| compound | symmetry | system | theory | remark | result |
|---|---|---|---|---|---|
| As2Ni7Sb2V | I4/mmm | - | r2SCAN | - | magnetic moment 0.07 Bohr magnetons per atom |
| Na2Te2O5 | C2/c | Na on Te's site, site 8f at 0.06 0.5 0.18 | r2SCAN with HSE06 band edges | further charges may be stable | number of unpaired electrons (q = +1) 0.00; number of unpaired electrons (q = -1) 0.00; number of unpaired electrons (q = -2) 1; number of unpaired electrons (q = -3) 0.00 |
| CaPd3Ga5 | Cmcm | - | r2SCAN | - | free-carrier plasma energy without interband screening 4.22 eV; minimum Drude plasma frequency over polarization directions 2.80 eV; lowest plasmon energy ħω_pl 13.75 eV; plasmonic quality factor −ε_1/ε_2 at 633 nm 0.56; total solar absorptance of an opaque surface 35 %; T_vis of a 10 nm film 30 % |
| SnSe | Cmcm | - | HSE06 | - | theoretical monolayer energy gap 1.43 eV |